Computed values

[AM05] fct iron platinum: lowest Γ-point phonon frequency excluding acoustic modes (imaginary reported as negative) = 167.6 cm⁻¹
[r²SCAN] Mg2AgIn (space group Pmm2): electric field gradient Vzz at Ag = -0.65 ×10²¹ V/m², silver electric field gradient (EFG) asymmetry parameter = 0.08, electric field gradient Vzz at In = 5.73 ×10²¹ V/m², indium electric field gradient (EFG) asymmetry parameter = 0.23, In quadrupolar coupling constant CQ (absolute value) = 107 MHz, highest pure quadrupole resonance frequency of indium = 17.8 MHz
[r2SCAN + spin-orbit coupling] Mn2HfSe4 (space group P4_122): magnetic anisotropy constant K = -0.017 MJ/m³, MCA energy = -0.0089 meV per magnetic atom
[r²SCAN] Sr4Ca (space group C2/m): calcium electric field gradient (EFG) asymmetry parameter = 0.59